First-principles data

According to LDA, Hf3SSe5 (space group R3) has a direction-averaged hole mass m_h (harmonic mean) of 0.294 m₀. At the SG4 level, CaLi2Na2P2 (space group R-3m) shows a volume per atom of 19.2 Å³ per atom. According to PET-OMAD-S (machine-learned potential), GaMoHfC (space group P-3m1) has a lowest zone-center optical phonon frequency (negative if imaginary) of 66.83 1/cm. At the r2SCAN+D3(BJ)-ATM+SOC level, a sheet of SnZnS2 (space group Cm) (1 layer) (remark: doubtful) shows a surface ionization potential (IP) of 6.13 eV. According to r2SCAN+rVV10, Tl3Pu2TiTe6 (space group C2/m) has a μ_0M_s of 0.32 T. According to r2SCAN, mullite-type Ga4Bi2O9 has a Tr(ε_∞)/3 of 4.30. At the r2SCAN+rVV10 shifted to the HSE06 gap level, BiOS (space group I4/mmm) shows a calculated absorption onset relative to the band gap of 0.89 eV, a direct absorption onset at α = 10 μm⁻¹ of 2.19 eV, an absorption coefficient at 589 nm from direct transitions of 8.0 per μm and a maximum theoretical PV efficiency for a 0.5-micrometer-thick absorber (direct absorption only) of 10.8 %. According to r2SCAN, Fe9Sc2Y (space group R-3m) has an elastic constant C11 of 194 GPa, an elastic constant C12 of 61.3 GPa, an elastic constant C13 of 78.9 GPa, an elastic constant C33 of 227 GPa, an elastic constant C44 of 61.9 GPa and an elastic constant C14 of 9.9 GPa. At the r2SCAN+rVV10 level, Pb2Pd (space group I4/mcm) shows a ΔE_f of -0.23 eV/atom. At the r2SCAN level, Mn3Co5 (space group Cmmm) shows a nearest-neighbour Co–Co distance of 2.44 Å and a shortest Mn–Co bond length of 2.47 Å. At the HSE06 level, vacancy-ordered double perovskite PtRb2Cl6 (space group Fm-3m) shows a calculated E_g (direct) of 3.43 eV, a calculated band gap including spin-orbit coupling of 3.29 eV, a crystal density of 3.68 g/cm^3 and a formation energy ΔE_cp relative to the most competing phases of -165 meV atom⁻¹. When it is measured, the density is 3.94 g/cm³ (cubic, 291 K). At the PBEsol level, Ta2SiGe (space group Pmmm) shows a volume per atom of 15.9 Å³ per atom. At the r2SCAN level, Pb2Cd2S3Se (space group R-3m) shows a lowest zone-center optical phonon frequency (negative if imaginary) of 44.78 1/cm. According to r2SCAN, Al2AuCr (space group P4/mmm) has a mean Bader charge on chromium atoms of 0.35 e, a mean Bader charge on gold atoms of -2.51 e and a mean Bader charge on aluminum atoms of 1.08 e. According to phonons alone in r2SCAN, at 300 K, PaUTi (space group P-3m1) has a mean free path of conduction electrons at 300 K with the r2SCAN meta-GGA of 5.6 nm. At the r2SCAN level, Zr67Cu33 glass (at.%) (remark: a learned potential made the glass) shows a c_v (harmonic, 500 K) of 0.299 J g⁻¹ K⁻¹ and a c_v (harmonic, 600 K) of 0.300 J g⁻¹ K⁻¹.